Simulation summary

compound	space group	functional	result
melilite-type Sr$_{2}$CdGe$_{2}$OS$_{6}$	-	HSEsol	unit cell volume (Z = 2) 564.7 Å³
ScTi4P5	P63/mmc	r2SCAN+rVV10	unit cell volume 321.8 Å³; number of formula units Z 2; volume per atom 16.09 Å³
Sn$_{3}$ZnO$_{4}$	No. 25	MACE-MPA-0+D3(BJ) (machine-learned potential)	unit cell volume 143.9 Å³; number of formula units Z 1
Lu$_{3}$O$_{4}$Br	No. 123	DFT (r2SCAN)	unit cell volume (Z = 1) 130.8 Å³
monoclinic ZrO2	P21/c	revPBE+D3	unit cell volume (12 atoms) 140.6 Å³
Y$_{5}$ZrSb$_{6}$	No. 12	DFT (r2SCAN)	unit cell volume 692.7 Å³; number of formula units Z 2
BeZnS$_{2}$	No. 26	HSEsol	unit cell volume (Z = 2) 132.4 Å³
CaTiZnGa	No. 216	SCAN+rVV10	unit cell volume 306.4 Å³; number of formula units Z 4
WO$_{2}$	No. 160	rev-vdW-DF2	unit cell volume (hexagonal axes, 9 atoms) 104.1 Å³
MgGe	No. 123	DFT (r2SCAN)	unit cell volume 37.50 Å³; number of formula units Z 1; volume per atom 18.75 Å³
wurtzite AlN	-	PET-MAD-S 1.6+D3(BJ) (machine-learned potential)	unit cell volume 41.19 Å³; number of atoms in the cell 4; volume per atom 10.30 Å³
Nb2TaMo5W	Cm	DFT (PBEsol)	unit cell volume (18 atoms) 288.2 Å³
MgZnO2	P3m1	DFT (LDA)	unit cell volume 46.53 Å³; number of formula units Z 1
BaAg$_{2}$AlSe$_{4}$	No. 121	hybrid DFT (HSE06)	unit cell volume 418.4 Å³; number of atoms in the cell 16
Ba$_{2}$SnTe$_{3}$	No. 164	DFT (PBEsol)	unit cell volume (6 atoms) 229.8 Å³
beta-Ge$_{3}$N$_{4}$	No. 176	DFT (PBEsol)	unit cell volume (14 atoms) 173.4 Å³